Simulation summary

## AlBiSrS4 [P21/m, No. 11]
r²SCAN+rVV10 results
principal EFG component V_zz at the Sr site: -3.83 ×10²¹ V/m²
Sr-site field-gradient asymmetry parameter: 0.63
Sr quadrupolar coupling constant C_Q (absolute value): 28.3 MHz
highest pure quadrupole resonance frequency of strontium: 4.56 MHz
principal EFG component V_zz at the Bi site: 29.6 ×10²¹ V/m²
Bi-site field-gradient asymmetry parameter: 0.28

## IrSrBa3O6 [R-3c, No. 167]
r2SCAN meta-GGA results
principal EFG component V_zz at the Ba site: -15.4 ×10²¹ V/m²
Ba-site field-gradient asymmetry parameter: 0.54
Ba quadrupolar coupling constant C_Q (absolute value): 87.7 MHz
highest pure quadrupole resonance frequency of barium: 45.9 MHz
principal EFG component V_zz at the Sr site: -18.1 ×10²¹ V/m²
Sr-site field-gradient asymmetry parameter: 0.03

## AgK2Sb [Cmcm, No. 63]
r²SCAN+rVV10 results
principal EFG component V_zz at the Sb site: -9.27 ×10²¹ V/m²
Sb-site field-gradient asymmetry parameter: 0.77
Sb quadrupolar coupling constant C_Q (absolute value): 122 MHz
highest pure quadrupole resonance frequency of antimony: 33.4 MHz

## KAg2Br3 [Pmmn]
r²SCAN+rVV10 results
principal EFG component V_zz at the K site: 0.62 ×10²¹ V/m²
K-site field-gradient asymmetry parameter: 0.97
K quadrupolar coupling constant C_Q (absolute value): 0.908 MHz
highest pure quadrupole resonance frequency of potassium: 0.521 MHz
principal EFG component V_zz at the Ag site: -7.84 ×10²¹ V/m²
Ag-site field-gradient asymmetry parameter: 0.15

## Au2La2Sb [P4/mbm, No. 127]
r²SCAN+rVV10 results
principal EFG component V_zz at the La site: 4.84 ×10²¹ V/m²
La quadrupolar coupling constant C_Q (absolute value): 24.1 MHz
highest pure quadrupole resonance frequency of lanthanum: 5.15 MHz
principal EFG component V_zz at the Sb site: -27.1 ×10²¹ V/m²
Sb-site field-gradient asymmetry parameter: 0.00

## SrGaSbO [P63mc]
r2SCAN meta-GGA results
principal EFG component V_zz at the Sr site: 7.95 ×10²¹ V/m²
Sr-site field-gradient asymmetry parameter: 0.00
Sr quadrupolar coupling constant C_Q (absolute value): 58.7 MHz
highest pure quadrupole resonance frequency of strontium: 9.78 MHz
principal EFG component V_zz at the Ga site: -4.04 ×10²¹ V/m²
Ga-site field-gradient asymmetry parameter: 0.00

## Tl2AsHS4 [P1, No. 1]
r²SCAN+rVV10 results
principal EFG component V_zz at the As site: 7.58 ×10²¹ V/m²
As-site field-gradient asymmetry parameter: 0.16
As quadrupolar coupling constant C_Q (absolute value): 57.0 MHz
highest pure quadrupole resonance frequency of arsenic: 28.6 MHz
principal EFG component V_zz at the H site: 1.94 ×10²¹ V/m²
H-site field-gradient asymmetry parameter: 0.11

## C16H24AgKN4O12 [I4/m]
r²SCAN+rVV10 results
principal EFG component V_zz at the N site: -4.16 ×10²¹ V/m²
N-site field-gradient asymmetry parameter: 0.21
N quadrupolar coupling constant C_Q (absolute value): 2.05 MHz
highest pure quadrupole resonance frequency of nitrogen: 1.65 MHz